## CeTiGe (No. 129)
r²SCAN results
ε<sub>2</sub> at 0.5 eV excluding the intraband (Drude) term: 26
ε<sub>2</sub> at 0.75 eV excluding the intraband (Drude) term: 25
ε<sub>2</sub> at 1 eV excluding the intraband (Drude) term: 22
ε<sub>2</sub> at 1.25 eV excluding the intraband (Drude) term: 17
ε<sub>2</sub> at 1.5 eV excluding the intraband (Drude) term: 17
ε<sub>2</sub> at 2 eV excluding the intraband (Drude) term: 19

## IrPtB (No. 11)
r²SCAN results
ε<sub>2</sub> at 0.5 eV excluding the intraband (Drude) term: 67
ε<sub>2</sub> at 0.75 eV excluding the intraband (Drude) term: 46
ε<sub>2</sub> at 1 eV excluding the intraband (Drude) term: 31
ε<sub>2</sub> at 1.25 eV excluding the intraband (Drude) term: 21
ε<sub>2</sub> at 1.5 eV excluding the intraband (Drude) term: 19
ε<sub>2</sub> at 2 eV excluding the intraband (Drude) term: 16

## La<sub>4</sub>GeAs<sub>2</sub>Te (No. 10)
r²SCAN+rVV10 results
ε<sub>2</sub> at 3 eV excluding the intraband (Drude) term: 8.1
ε<sub>2</sub> at 5 eV excluding the intraband (Drude) term: 8.5

## Nb<sub>5</sub>Al<sub>3</sub>B (No. 193)
r²SCAN results
ε<sub>2</sub> at 0.5 eV excluding the intraband (Drude) term: 66
ε<sub>2</sub> at 0.75 eV excluding the intraband (Drude) term: 47
ε<sub>2</sub> at 1 eV excluding the intraband (Drude) term: 35
ε<sub>2</sub> at 1.25 eV excluding the intraband (Drude) term: 30
ε<sub>2</sub> at 1.5 eV excluding the intraband (Drude) term: 31
ε<sub>2</sub> at 2 eV excluding the intraband (Drude) term: 27

## CaLaRh<sub>4</sub> (No. 216)
r²SCAN results
ε<sub>2</sub> at 3 eV excluding the intraband (Drude) term: 15
ε<sub>2</sub> at 5 eV excluding the intraband (Drude) term: 8.0

## Fe<sub>5</sub>Rh<sub>4</sub>Ir (No. 123)
r²SCAN results
ε<sub>2</sub> at 3 eV excluding the intraband (Drude) term: 25
ε<sub>2</sub> at 5 eV excluding the intraband (Drude) term: 7.0

## Ca<sub>2</sub>Ag<sub>4</sub>Al<sub>5</sub> (No. 71)
r²SCAN results
ε<sub>2</sub> at 0.5 eV excluding the intraband (Drude) term: 63
ε<sub>2</sub> at 0.75 eV excluding the intraband (Drude) term: 60
ε<sub>2</sub> at 1 eV excluding the intraband (Drude) term: 50
ε<sub>2</sub> at 1.25 eV excluding the intraband (Drude) term: 32
ε<sub>2</sub> at 1.5 eV excluding the intraband (Drude) term: 22
ε<sub>2</sub> at 2 eV excluding the intraband (Drude) term: 16

## Sr<sub>2</sub>NiCuSb<sub>2</sub> (No. 187)
r²SCAN+rVV10 results
ε<sub>2</sub> at 0.5 eV excluding the intraband (Drude) term: 12
ε<sub>2</sub> at 0.75 eV excluding the intraband (Drude) term: 18
ε<sub>2</sub> at 1 eV excluding the intraband (Drude) term: 9.7
ε<sub>2</sub> at 1.25 eV excluding the intraband (Drude) term: 6.8
ε<sub>2</sub> at 1.5 eV excluding the intraband (Drude) term: 5.4
ε<sub>2</sub> at 2 eV excluding the intraband (Drude) term: 8.0

## ScNiZn<sub>4</sub> (No. 51)
r²SCAN results
ε<sub>2</sub> at 3 eV excluding the intraband (Drude) term: 12
ε<sub>2</sub> at 5 eV excluding the intraband (Drude) term: 7.0

## PdPt (No. 141)
r²SCAN results
ε<sub>2</sub> at 0.5 eV excluding the intraband (Drude) term: 183
ε<sub>2</sub> at 0.75 eV excluding the intraband (Drude) term: 78
ε<sub>2</sub> at 1 eV excluding the intraband (Drude) term: 49
ε<sub>2</sub> at 1.25 eV excluding the intraband (Drude) term: 38
ε<sub>2</sub> at 1.5 eV excluding the intraband (Drude) term: 31
ε<sub>2</sub> at 2 eV excluding the intraband (Drude) term: 20

## Nb<sub>5</sub>Mo<sub>4</sub>Ir (No. 123)
r²SCAN results
ε<sub>2</sub> at 0.5 eV excluding the intraband (Drude) term: 154
ε<sub>2</sub> at 0.75 eV excluding the intraband (Drude) term: 77
ε<sub>2</sub> at 1 eV excluding the intraband (Drude) term: 60
ε<sub>2</sub> at 1.25 eV excluding the intraband (Drude) term: 48
ε<sub>2</sub> at 1.5 eV excluding the intraband (Drude) term: 41
ε<sub>2</sub> at 2 eV excluding the intraband (Drude) term: 26

## La2Ni4In5 (Fmmm)
r²SCAN results
ε<sub>2</sub> at 3 eV excluding the intraband (Drude) term: 14
ε<sub>2</sub> at 5 eV excluding the intraband (Drude) term: 7.8

## Sc2Ir5Sn (Pbam)
r²SCAN results
ε<sub>2</sub> at 3 eV excluding the intraband (Drude) term: 23
ε<sub>2</sub> at 5 eV excluding the intraband (Drude) term: 10

## GdNi (No. 63)
r²SCAN results
ε<sub>2</sub> at 0.5 eV excluding the intraband (Drude) term: 40
ε<sub>2</sub> at 0.75 eV excluding the intraband (Drude) term: 31
ε<sub>2</sub> at 1 eV excluding the intraband (Drude) term: 29
ε<sub>2</sub> at 1.25 eV excluding the intraband (Drude) term: 30
ε<sub>2</sub> at 1.5 eV excluding the intraband (Drude) term: 26
ε<sub>2</sub> at 2 eV excluding the intraband (Drude) term: 20

## Zr2BiP (P63/mmc)
r²SCAN results
ε<sub>2</sub> at 3 eV excluding the intraband (Drude) term: 19
ε<sub>2</sub> at 5 eV excluding the intraband (Drude) term: 8.6

## Ag<sub>2</sub>ZrSn (No. 123)
r²SCAN results
ε<sub>2</sub> at 0.5 eV excluding the intraband (Drude) term: 50
ε<sub>2</sub> at 0.75 eV excluding the intraband (Drude) term: 28
ε<sub>2</sub> at 1 eV excluding the intraband (Drude) term: 21
ε<sub>2</sub> at 1.25 eV excluding the intraband (Drude) term: 16
ε<sub>2</sub> at 1.5 eV excluding the intraband (Drude) term: 13
ε<sub>2</sub> at 2 eV excluding the intraband (Drude) term: 14

## BaAuZn<sub>3</sub> (No. 107)
r²SCAN results
ε<sub>2</sub> at 0.5 eV excluding the intraband (Drude) term: 67
ε<sub>2</sub> at 0.75 eV excluding the intraband (Drude) term: 53
ε<sub>2</sub> at 1 eV excluding the intraband (Drude) term: 47
ε<sub>2</sub> at 1.25 eV excluding the intraband (Drude) term: 32
ε<sub>2</sub> at 1.5 eV excluding the intraband (Drude) term: 24
ε<sub>2</sub> at 2 eV excluding the intraband (Drude) term: 19

## RhAg<sub>3</sub>Zn<sub>4</sub> (No. 123)
r²SCAN results
ε<sub>2</sub> at 3 eV excluding the intraband (Drude) term: 8.0
ε<sub>2</sub> at 5 eV excluding the intraband (Drude) term: 5.6

## Ag<sub>2</sub>Au<sub>2</sub>Zn (No. 15)
r²SCAN results
ε<sub>2</sub> at 0.5 eV excluding the intraband (Drude) term: 116
ε<sub>2</sub> at 0.75 eV excluding the intraband (Drude) term: 52
ε<sub>2</sub> at 1 eV excluding the intraband (Drude) term: 30
ε<sub>2</sub> at 1.25 eV excluding the intraband (Drude) term: 23
ε<sub>2</sub> at 1.5 eV excluding the intraband (Drude) term: 14
ε<sub>2</sub> at 2 eV excluding the intraband (Drude) term: 5.1

## CoNiPt2 (Cmmm)
r²SCAN results
ε<sub>2</sub> at 0.5 eV excluding the intraband (Drude) term: 43
ε<sub>2</sub> at 0.75 eV excluding the intraband (Drude) term: 44
ε<sub>2</sub> at 1 eV excluding the intraband (Drude) term: 48
ε<sub>2</sub> at 1.25 eV excluding the intraband (Drude) term: 39
ε<sub>2</sub> at 1.5 eV excluding the intraband (Drude) term: 31
ε<sub>2</sub> at 2 eV excluding the intraband (Drude) term: 24

## SrLa<sub>3</sub>O<sub>4</sub>Se<sub>3</sub> (No. 38)
r²SCAN results
ε<sub>2</sub> at 0.5 eV excluding the intraband (Drude) term: 0.14
ε<sub>2</sub> at 0.75 eV excluding the intraband (Drude) term: 0.22
ε<sub>2</sub> at 1 eV excluding the intraband (Drude) term: 4.8
ε<sub>2</sub> at 1.25 eV excluding the intraband (Drude) term: 11
ε<sub>2</sub> at 1.5 eV excluding the intraband (Drude) term: 4.8
ε<sub>2</sub> at 2 eV excluding the intraband (Drude) term: 2.2

## ScRu<sub>2</sub>B<sub>3</sub> (No. 63)
r²SCAN results
ε<sub>2</sub> at 0.5 eV excluding the intraband (Drude) term: 12
ε<sub>2</sub> at 0.75 eV excluding the intraband (Drude) term: 18
ε<sub>2</sub> at 1 eV excluding the intraband (Drude) term: 24
ε<sub>2</sub> at 1.25 eV excluding the intraband (Drude) term: 21
ε<sub>2</sub> at 1.5 eV excluding the intraband (Drude) term: 20
ε<sub>2</sub> at 2 eV excluding the intraband (Drude) term: 23

## LaPt3Sn (P4mm)
r²SCAN results
ε<sub>2</sub> at 0.5 eV excluding the intraband (Drude) term: 20
ε<sub>2</sub> at 0.75 eV excluding the intraband (Drude) term: 21
ε<sub>2</sub> at 1 eV excluding the intraband (Drude) term: 29
ε<sub>2</sub> at 1.25 eV excluding the intraband (Drude) term: 34
ε<sub>2</sub> at 1.5 eV excluding the intraband (Drude) term: 27
ε<sub>2</sub> at 2 eV excluding the intraband (Drude) term: 24

## Ag<sub>2</sub>Au<sub>3</sub>In (No. 59)
r²SCAN results
ε<sub>2</sub> at 0.5 eV excluding the intraband (Drude) term: 120
ε<sub>2</sub> at 0.75 eV excluding the intraband (Drude) term: 70
ε<sub>2</sub> at 1 eV excluding the intraband (Drude) term: 37
ε<sub>2</sub> at 1.25 eV excluding the intraband (Drude) term: 23
ε<sub>2</sub> at 1.5 eV excluding the intraband (Drude) term: 13
ε<sub>2</sub> at 2 eV excluding the intraband (Drude) term: 6.1